{"compound": "C6H18B10O2", "space_group": "P-1", "method": "r2SCAN+rVV10 shifted to the HSE06 gap", "optical absorption edge at 1 μm⁻¹ (direct transitions only) [eV]": 6.79, "calculated optical absorption onset relative to Eg [eV]": 0.11, "optical absorption edge at 10 μm⁻¹ (direct transitions only) [eV]": 7.32, "direct-transition absorption coefficient α(589 nm) [per μm]": 0.00, "theoretical maximum power conversion efficiency of a 0.5 μm thick solar cell from direct absorption [%]": 0.0}
{"compound": "AsCdCsS3", "space_group": "P2_1/c", "method": "r2SCAN+rVV10 shifted to the HSE06 gap", "optical absorption edge at 1 μm⁻¹ (direct transitions only) [eV]": 3.63, "calculated optical absorption onset relative to Eg [eV]": 0.10, "optical absorption edge at 10 μm⁻¹ (direct transitions only) [eV]": 3.73, "direct-transition absorption coefficient α(589 nm) [per μm]": 0.00, "theoretical maximum power conversion efficiency of a 0.5 μm thick solar cell from direct absorption [%]": 0.7}
{"compound": "BrKO2Te", "space_group": "P2_1/m", "method": "r2SCAN shifted to the HSE06 gap", "optical absorption edge at 1 μm⁻¹ (direct transitions only) [eV]": 3.83, "calculated optical absorption onset relative to Eg [eV]": 0.28, "optical absorption edge at 10 μm⁻¹ (direct transitions only) [eV]": 3.91, "direct-transition absorption coefficient α(589 nm) [per μm]": 0.00, "theoretical maximum power conversion efficiency of a 0.5 μm thick solar cell from direct absorption [%]": 0.2}